At the r²SCAN level, ordered Sc₄.₅In₁.₅N (No. 164) shows a saturation magnetization of 0.11 T and a DOS spin polarization at EF of 37 %. At the r²SCAN level, Rb3Re2O8 (R-3m) shows a saturation magnetization of 0.048 T and a DOS spin polarization at EF of 100 %.